First-principles data

Ag2 Pb1 S2 [P-3m1] / r2SCAN meta-GGA / volume per atom 22.3 A^3/atom